With PBEsol, we obtain for MgZnZr [P4/nmm] a cell volume (Z = 2) of 114.5 Å³. Calculations on ScSeCl [Pmmn] with r2SCAN+D4 yield a cell volume (6 atoms) of 149.6 Å³. With PBEsol, we obtain for Ag8CuSb3 [P3m1] a cell volume (Z = 1) of 226.4 Å³. Calculations on NaO4V2 [Pmmn] with r2SCAN+U yield a cell volume of 333.5 Å³ and a number of atoms in the cell of 28. Calculations on Hf2KLaO6 [P4/mmm] with PBEsol yield a cell volume (10 atoms) of 136.8 Å³. Calculations on AgKO3Te [R3c] with r2SCAN+rVV10 yield a cell volume (hexagonal axes, Z = 6) of 626.4 Å³. Calculations on In4P6S18 [P21/c] with revPBE (remark: it relaxed far from the starting structure) yield a cell volume of 1844 Å³, a number of atoms in the cell of 56 and a volume per atom of 32.92 Å³. Calculations on GaRu3Ti2 [P4/mmm] with HSE06 yield a cell volume of 83.69 Å³, a number of formula units Z of 1 and a volume per atom of 13.95 Å³. Calculations on hexagonal Ta5Si3 [P63/mcm] with PBEsol yield a cell volume of 252.7 Å³, a number of atoms in the cell of 16 and a volume per atom of 15.79 Å³. With PBE, we obtain for As4Cu5Mg3 [P4mm] a cell volume of 195.7 Å³ and a number of formula units Z of 1. Calculations on Sc6Se5Te [C2/m] with r2SCAN yield a cell volume of 509.5 Å³, a number of atoms in the cell of 24 and a volume per atom of 21.23 Å³. With PBEsol, we obtain for TiRh4Zn2Ge [P4/mmm] a cell volume of 107.4 Å³ and a number of atoms in the cell of 8. With r2SCAN, we obtain for O5SnTi2 [Pmmn] a cell volume (Z = 2) of 205.6 Å³. With r2SCAN+D3(BJ), we obtain for CaMgGe [P-62m] a cell volume of 203.7 Å³, a number of atoms in the cell of 9 and a volume per atom of 22.64 Å³. With PBEsol, we obtain for As3Ga3In2Sb2 [Cm] a cell volume (20 atoms) of 541.3 Å³ and a volume per atom of 27.07 Å³. Calculations on CaCu2Sb2 [P-3m1] with PET-OMat-S (machine-learned potential) yield a cell volume of 116.3 Å³ and a number of atoms in the cell of 5. With r2SCAN, we obtain for Ge53Ti [F-43m] a cell volume of 4962 Å³, a number of atoms in the cell of 216 and a volume per atom of 22.97 Å³. With PBEsol, we obtain for plutonium [P21/m] (remark: doubtful) a cell volume (16 atoms) of 271.0 Å³. With PET-OMAD-S (machine-learned potential), we obtain for wurtzite-derived zinc titanium nitride a cell volume (16 atoms) of 188.7 Å³. With PET-MAD-S 1.6 (machine-learned potential), we obtain for AgAsNa2S4 [I-4] a cell volume (16 atoms) of 370.2 Å³ and a volume per atom of 23.14 Å³. With r2SCAN, we obtain for KSrNbVO6 [I4122] a cell volume (Z = 8) of 970.4 Å³. Calculations on Cd2SSe3Sn [P1] with PET-OMAD-S (machine-learned potential) yield a cell volume (7 atoms) of 188.8 Å³. With PBEsol, we obtain for zirconium silicate [Cmmm] a cell volume (12 atoms) of 123.3 Å³. With r2SCAN, we obtain for CaCu2O3 [Cmmm] a cell volume of 142.0 Å³ and a number of atoms in the cell of 12.